First-principles data

| Crystal | Space group | Method | Remark | Result |
|---|---|---|---|---|
| niobium tungsten sulfide NbWS4 | R3m | GFN1-xTB (tight binding) | doubtful: it relaxed to a cell whose proportions differ from the given one's by over 8% | cell volume V (hexagonal axes) 297.9 Å³; number of atoms in the cell 18 |
| double perovskite Ba2MoNiO6 | - | r²SCAN+rVV10 | - | cell volume V 515.6 Å³; number of atoms in the cell 40 |
| thallium manganese uranium sulfide TlMnUS3 | Cmcm | r2SCAN | - | cell volume V (Z = 4) 613.4 Å³ |
| tantalum titanium phosphide TaTiP2 | Pc | PET-OMat-S (machine-learned potential) | - | cell volume V 125.8 Å³; number of formula units Z 2 |